Compound & Symmetry & Functional & Real relative permittivity (n² − k²) at 633 nm & Imaginary part of the dielectric function at 633 nm \\
\hline
Sc3Ru2Si3 & Cmcm, orthorhombic & DFT (r2SCAN) & 4.8 & 15 \\
Bi3Se4 & Cmmm, orthorhombic & r2SCAN+rVV10 & 17 & 26 \\
ErCuAl & P-62m & DFT (r2SCAN) & -1.4 & 18 \\
La2Pt3ZnGa4 & P-4m2, tetragonal & DFT (r2SCAN) & -4.9 & 15 \\
LaRhPdAu & Pmmm, orthorhombic & DFT (r2SCAN) & 15 & 24 \\
CaY2Pd2 & P4/mbm, tetragonal & DFT (r2SCAN) & -5.1 & 12 \\
Y4GaGeN & Cmcm, orthorhombic & DFT (r2SCAN) & 0.20 & 15 \\
Sr4Zn3In & Pmm2, orthorhombic & DFT (r2SCAN) & -5.4 & 6.7 \\
Nb15W & Cmmm, orthorhombic & DFT (r2SCAN) & -2.2 & 20 \\
CaIn4 & C2/m, monoclinic & DFT (r2SCAN) & -7.8 & 37 \\
WNi9Ge2 & P4/mmm, tetragonal & DFT (r2SCAN) & -9.0 & 29 \\
Sc2Pd2Ga & C2/c & DFT (r2SCAN) & -5.1 & 15 \\
BaPt2As2 & P2_1/m, monoclinic & DFT (r2SCAN) & -2.3 & 11 \\
La2NiCuZn4 & Amm2, orthorhombic & DFT (r2SCAN) & -1.5 & 29 \\
Mg3IrCu & Cmcm, orthorhombic & DFT (r2SCAN) & -8.9 & 12 \\
MgIrGe & P4/nmm, tetragonal & DFT (r2SCAN) & 6.5 & 18 \\
Co2IrGa3 & P4/mmm & DFT (r2SCAN) & 1.7 & 17 \\
TaNiPd2 & I4/mmm, tetragonal & DFT (r2SCAN) & 19 & 30 \\
Fe2Pd3Ag & P4/mmm, tetragonal & DFT (r2SCAN) & -7.1 & 22 \\
Y5ScZn6 & Cmmm, orthorhombic & DFT (r2SCAN) & 2.4 & 17 \\
TaMoB3 & Cmcm, orthorhombic & DFT (r2SCAN) & -14 & 28 \\
RuRhGaSi & F-43m, cubic & DFT (r2SCAN) & 4.4 & 16 \\
Pd5ZnAl4 & P4/mmm & DFT (r2SCAN) & -9.0 & 2.5 \\
MgAg3Zn3 & P6_3/m, hexagonal & DFT (r2SCAN) & -17 & 9.1 \\